DFT results

| compound | symmetry | case | theory | remark | result |
|---|---|---|---|---|---|
| La4Zr3O12 | P1 | - | r2SCAN meta-GGA | - | maximum longitudinal piezoelectric stress coefficient 3.50 C/m²; effective g33 along the optimum direction 152 mV m/N; highest electromechanical coupling constant K² (thickness mode) 31.0 %; largest thin-film piezoelectric coefficient e31,f 3.86 C/m² |
| CaTlRbCl₆ | P312 | - | r2SCAN+rVV10 | - | density-of-states mass of conduction electrons 1.0 mₑ; 300 K effective density of conduction-band states NC 2.6e+19 per cm³; energy separation between the two lowest conduction bands 4.02 eV; hole effective mass mh* 14 mₑ; hole density-of-states effective mass 20 mₑ; effective DOS Nv (T = 300 K) 2.3e+21 per cm³ |
| Ir₂USi₂ | I4/mmm | - | r2SCAN meta-GGA | - | Si–Si nearest-neighbor distance 2.39 Å; dNN(Ir–Si) 2.41 Å; dNN(U–Si) 3.11 Å |
| NiBe₄O₅ | Pmn2₁ | - | HSE06 hybrid DFT | - | bulk modulus K at the HSE06 level 217 GPa; HSE06 shear modulus G 140 GPa; E (HSE06) 346 GPa |
| Ag₄Mg₄Ba | I4/m | - | r2SCAN meta-GGA | - | Fermi-level DOS projected onto Ba 5d orbitals (per eV per Ba atom) 0.84; Fermi-level DOS projected onto Ag 4d orbitals (per eV per Ag atom) 0.026 |
| Ta₀.₇₁Ni₀.₁₈Ti₀.₁₁ glass | - | - | r2SCAN meta-GGA | a learned potential made the glass; not converged | Seebeck coefficient S at 300 K 3.5 uV/K |
| CuBaKRb | P3̄m1 | spin-orbit: if heavy | r2SCAN with the coupling to phonons | - | Sommerfeld constant from r2SCAN with any spin-orbit coupling correction included 8.74 mJ/(mol K²) |
| InAgPdHf | F4̄3m | - | r2SCAN meta-GGA | - | dNN(Ag–In) 2.87 Å; dNN(Hf–Pd) 2.87 Å; dNN(Pd–In) 2.87 Å |
| Zn₂Ni | Pnma | - | r2SCAN meta-GGA | - | formation enthalpy -0.2 eV atom⁻¹ |
| Al₂PdIrTi₂ | P6̄m2 | - | r2SCAN meta-GGA | - | Ti-projected spin moment magnitude from a calculation with spin-orbit coupling 0.32 μ_B |
| CsNb(PO4)2 | C2/m | holes | HSE06 + spin-orbit coupling | The holes are so heavy that they may hop rather than move in bands, which the calculation assumes | Seebeck coefficient at 300 K and a carrier concentration of 1e+18 cm⁻³ 711 uV/K; Seebeck coefficient at 300 K and a carrier concentration of 1e+19 cm⁻³ 513 uV/K; Seebeck coefficient at 300 K and a carrier concentration of 1e+20 cm⁻³ 314 uV/K; Seebeck coefficient at 300 K and a carrier concentration of 1e+21 cm⁻³ 118 uV/K |
| Li3Y2USe6 | C2/m | - | r2SCAN meta-GGA | - | formation enthalpy -1.8 eV atom⁻¹ |